{"formula": "Mg/In co-doped cubic GaN (10^15.7 cm⁻³ Mg, 10^19 cm⁻³ In) annealed at 850 °C after growth at 1100 °C, anion share 1 and a hydrogen pressure of 10^0 bar", "xc": "VASP (PBEsol)", "remark": "hydrogen from H2 or its compound with the anion, whichever gives it the lower chemical potential", "acceptor ionisation energy [eV]": 0.127}
{"formula": "GeBi2S2Te2", "sg": "I-4m2", "case": "external pressure of 8 GPa", "xc": "DFT (PBEsol)", "calculated band-gap energy [eV]": 0.00}
{"formula": "V2Mo", "sg": "Fd-3m", "xc": "DFT (r2SCAN)", "ν (Hill average)": 0.340, "polycrystalline longitudinal sound velocity [km/s]": 6.566, "polycrystalline transverse sound velocity [km/s]": 3.235, "Debye temperature from elastic constants [K]": 447.0}
{"formula": "AlTi2B", "sg": "P63/mmc", "xc": "DFT (PBEsol)", "lowest optical-branch frequency at the BZ center (negative for an imaginary mode) [cm-1]": 86.55, "phonon-limited in-plane resistivity ρab at room temperature [μΩ·cm]": 24.57, "c-axis resistivity due to electron-phonon scattering at room temperature [μΩ·cm]": 93.70, "electron-phonon coupling parameter": 0.494, "electron mean free path λ (300 K) [nm]": 3.797}